Computed values

BeGa2P2Se (Pmn21); hybrid DFT (HSE06); unit cell volume 232.4 Å³; number of formula units Z 2
Ag5In (P-62m); hybrid DFT (HSE06); unit cell volume (Z = 1) 109.9 Å³
SrNF (C2/m); DFT (r2SCAN); unit cell volume (Z = 4) 190.4 Å³
scandium titanium iridium boride Sc$_2$TiIr$_5$B$_2$ (P4/mbm, No. 127); r2SCAN+rVV10; unit cell volume (20 atoms) 270.2 Å³; volume per atom 13.51 Å³
Sm2Tc3Ga (P63/mmc); DFT (PBEsol); unit cell volume 219.7 Å³; number of atoms in the cell 12
MgYCu2 (Fm-3m); TM; unit cell volume (16 atoms) 283.4 Å³; volume per atom 17.71 Å³
lanthanum rhodium arsenide La$_2$Rh$_6$As$_3$ (P$\bar{6}$2m, No. 189); DFT (r2SCAN); unit cell volume 199.2 Å³; number of atoms in the cell 11
Ta$_6$CN$_2$ (P$\bar{3}$1m, No. 162); r2SCAN+rVV10; unit cell volume (9 atoms) 120.1 Å³
barium zinc germanide BaZnGe (Cmcm, No. 63); SOGGA; unit cell volume 315.7 Å³; number of formula units Z 4
YNi2Ga2 (Fddd); DFT (PBEsol); unit cell volume (40 atoms) 650.7 Å³; volume per atom 16.27 Å³
calcium zirconium arsenide CaZrAs (I4/mmm, No. 139); r2SCAN+rVV10; unit cell volume (Z = 4) 275.6 Å³
Ta4CoP (I422); optB88-vdW; unit cell volume 186.9 Å³; number of atoms in the cell 12; volume per atom 15.58 Å³
Ga2S3 (Pbcn); hybrid DFT (HSE06); unit cell volume (Z = 4) 352.2 Å³; volume per atom 17.61 Å³
MgCu2-type SrAl$_2$; DFT (r2SCAN); unit cell volume (24 atoms) 564.5 Å³
intermetallic Cu$_5$Zn$_2$Al (I4/mmm, No. 139); vdW-DF2; unit cell volume (Z = 2) 215.7 Å³
c-indium oxide; DFT (PBE); unit cell volume 1091 Å³; number of formula units Z 16
Sb$_2$Te$_2$O$_7$ (C2/m, No. 12); DFT (PBEsol); unit cell volume 343.3 Å³; number of formula units Z 2
zirconium nitride Zr$_3$N$_2$ (R3m, No. 160); DFT (PBEsol); unit cell volume (hexagonal axes) 212.8 Å³; number of formula units Z 3
Cm3AsS5Cl2 (Cc); DFT (r2SCAN); unit cell volume 1028 Å³; number of atoms in the cell 44
ZrNb2MoN4 (P2/m); PET-OMat-S (machine-learned potential); unit cell volume (8 atoms) 89.47 Å³
ordered Sn$_{0.25}$Si$_{0.75}$O$_2$ (Cmmm, No. 65); r2SCAN+D3(BJ)-ATM; unit cell volume (24 atoms) 210.1 Å³; volume per atom 8.753 Å³
lanthanum zinc nickel sulfide La$_2$ZnNiS$_5$ (P2$_1$, No. 4); r2SCAN+rVV10; unit cell volume (Z = 2) 374.2 Å³
C$_{12}$H$_{12}$O$_4$ (C2/m, No. 12); SCAN+rVV10; unit cell volume (56 atoms) 461.0 Å³
niobium silicide Nb$_2$Si (P6$_3$/mmc, No. 194); DFT (r2SCAN); unit cell volume (6 atoms) 97.35 Å³
copper indium aluminum sulfide Cu$_2$InAlS$_4$ (I$\bar{4}$2m, No. 121); hybrid DFT (HSE06); unit cell volume 320.0 Å³; number of formula units Z 2; volume per atom 20.00 Å³
MgZnO2 (P3m1); CHGNet 0.3.0 (machine-learned potential); unit cell volume 98.73 Å³; number of formula units Z 2
intermetallic W$_2$Ru$_5$Co (Amm2, No. 38); DFT (r2SCAN); unit cell volume 218.1 Å³; number of atoms in the cell 16; volume per atom 13.63 Å³
barium cadmium gold arsenide BaCdAu$_2$As$_2$ (P$\bar{3}$m1, No. 164); DFT (r2SCAN); unit cell volume (6 atoms) 140.5 Å³
potassium indium sulfide KInS$_2$ (I4/mcm, No. 140); HSEsol; unit cell volume 395.5 Å³; number of atoms in the cell 16; volume per atom 24.72 Å³
cerium iridium palladium silicide Ce$_2$Ir$_3$PdSi$_4$ (P$\bar{4}$m2, No. 115); DFT (r2SCAN) (remark: doubtful); unit cell volume 173.1 Å³; number of atoms in the cell 10; volume per atom 17.31 Å³
ordered GaP$_{0.2}$As$_{0.4}$Sb$_{0.4}$ (Imm2, No. 44); DFT (PBE); unit cell volume 509.4 Å³; number of atoms in the cell 20
inverse spinel Mg2SnO4 (Imma); DFT (r2SCAN); unit cell volume 323.1 Å³; number of formula units Z 4